Computed values

GaMgNi₆ (space group P4/mmm, #123), (1 1 3) facet by PBEsol → work function 4.50 eV
AgBa₅Zn₄ (space group P4/mmm, #123), (1 1 0) facet, 11.3 Å thick film by HISS → work function 2.48 eV
CoHf₂Te₂ (space group C2/m, #12), (0 0 1) facet by r2SCAN+rVV10 → work function 5.15 eV
GaMnNiPd (space group I4̄m2, #119), (1 0 0) facet, 5.7 Å thick film by r2SCAN → work function 4.31 eV
Al₂Co₂Si (space group P3̄m1, #164), (011̄1) facet, nonmagnetic calculation by r2SCAN → work function 4.58 eV
Au₈Sb (space group I4/mmm, #139), (1 0 0) facet, 8.9 Å thick film by optB88-vdW → work function 5.27 eV
GeHgMg (space group Pnma, #62), (1 1 1) facet by r2SCAN+rVV10 → work function 3.95 eV
N₃ScZr₂ (space group P3̄m1, #164), (101̄0) facet, 11.1 Å thick film by r2SCAN+SOC → work function 4.00 eV
Sc6MnSb2 (space group P-62m), (11-20) surface, ending in 2 Sc over MnSb2 by r2SCAN → work function 3.31 eV
Be₁₂Mo (space group I4/mmm, #139), (1 1 0) facet, a half-occupied layer of Be termination above 2 Be and 2 Be by r2SCAN → work function 4.90 eV
SiSn₃Zr₅ (space group P6₃/mcm, #193), (112̄2) facet by r2SCAN+rVV10 → work function 4.06 eV
cubic P₂Si, (1 1 0) facet, P2Si (out of Si2P2) termination above P by r2SCAN → work function 5.02 eV
Heusler AlPd₂Ti (space group Fm3̄m, #225), (1 0 0) facet, a half-occupied layer of Pd termination above TiAl by r2SCAN → work function 4.22 eV
Si₄Ti₅ (space group P4₁2₁2, #92), (3 0 2) facet by r2SCAN → work function 4.36 eV
Sr3PtBO2N (space group P4/nmm), (111) surface by r2SCAN+rVV10 → work function 2.29 eV
N₂OZr₈ (space group C2/m, #12), (0 0 1) facet, O termination above Zr₄N by r2SCAN → work function 3.52 eV
CuNb₂Ti (space group P4/nmm, #129), (1 0 4) facet by r2SCAN → work function 4.39 eV
Au₄Ca₃Ge₂ (space group C2/m, #12), (0 0 1) facet, 15.9 Å thick film by r2SCAN → work function 3.65 eV
CaSn₂, slab model of the (101̄0) surface, thickness ~12 Å, Pb replacing the outermost Sn atoms by PBEsol+D3(BJ) (remark: doubtful) → work function 4.11 eV
TiVZn₄ (space group P4/mmm, #123), (1 1 0) facet, 7.7 Å thick film by r2SCAN (remark: doubtful) → work function 4.11 eV
AlPt₅ (space group P4/mmm, #123), (1 0 1) facet, 10.8 Å thick film by rev-vdW-DF2 → work function 5.53 eV
Zr5Mo (space group C2/m), (101) surface by r2SCAN → work function 3.34 eV
CSb₂Sc₄ (space group I4/mmm, #139), (1 0 3) facet, Sc termination above ScC by r2SCAN → work function 2.75 eV
TaO (space group C2/m), (001) surface by r2SCAN → work function 3.98 eV
Co₃Ni₂Y (space group P6/mmm, #191), (213̄1) facet by r2SCAN → work function 3.94 eV
Cu₂SnTh₂ (space group P4/mbm, #127), (3 0 1) facet by r2SCAN+rVV10 → work function 3.38 eV
Pt5Cu6Zn (space group Immm), (001) surface, 17.1 Å film by HSE06 → work function 5.10 eV
TaNiB2 (space group Pnma), (101) surface, no spin by r2SCAN → work function 4.54 eV
Nb3WMo2, (001) film, about 14 Å thick ({110} on the underlying cubic axes), with Si for the outermost Mo by PBEsol → work function 4.41 eV
Rh2In3, (0001) film, about 11 Å thick, with Al for the outermost In by r2SCAN → work function 4.68 eV
Sr2Ga2Ge (space group C2/m), (010) surface, 6.3 Å film by PBEsol → work function 3.09 eV
CoFe₄Si, slab model of the (101) surface, about 11 Å thick, orientation given in the ordered crystal's axes, with nickel in place of the outermost iron by r2SCAN → work function 4.27 eV